{"formula": "AuNiBi2", "sg": "P-3m1", "xc": "MACE-MPA-0 (machine-learned potential)", "volume of the unit cell (4 atoms) [Å³]": 92.32, "volume per atom [Å³]": 23.08}
{"formula": "Li2NiO2", "sg": "Immm", "xc": "PET-OMat-S (machine-learned potential)", "cell volume [Å³]": 97.66, "number of atoms in the cell": 10}